Simulation summary

| Formula | Space group | Theory | Remark | Result |
|---|---|---|---|---|
| ScHfRu2 | Fm-3m | r2SCAN meta-GGA | - | net moment 0.00 μB/formula unit |
| trigonal Mn2ZnAs2 | #164 | r2SCAN+D4 | in its own antiferromagnetic order | net moment per formula unit 0.00 μB |
| monoclinic AuInGa2O6 | #12 | r2SCAN meta-GGA | - | total magnetic moment 0.00 μB/formula unit |
| Cs3Rb2PuO6 | C2/m | r2SCAN+U | - | magnetic moment per formula unit 1.00 μB |
| RhSn | P213 | r2SCAN meta-GGA | - | magnetic moment per formula unit 0.00 μB |
| orthorhombic CrGaF5 | #71 | RPBE | other calculations of this phase find no net moment | total magnetic moment per formula unit 4.00 μB |
| tetragonal MnF2 | #125 | r2SCAN meta-GGA | - | total spin moment 0.00 μB per formula unit |
| TlBiCl6 | P312 | optB86b-vdW | - | magnetic moment 0.00 μB/formula unit |